Calculated properties

Formula & Functional & Film extinction coefficient at 532 nm & Film n at 532 nm \\
\hline
spinel mercury indium sulfide & r2SCAN with the gap of HSE06, with independent particles & 0.26 & 2.98 \\